Simulation summary

Compound  Symmetry  Case  measured  Functional  Entropy at 298.15 K [J/(mol K)]
BaScGeH  P-6m2, No. 187  -  -  PET-OMAD-S (machine-learned potential)  119.92
4H-Ge  P6_3/mmc, No. 194  input structure in space group P63/mmc  Ge (cubic, Fd-3m): standard entropy 31.1 J/(mol K) (298 K)  PET-OMAD-S (machine-learned potential)  33.02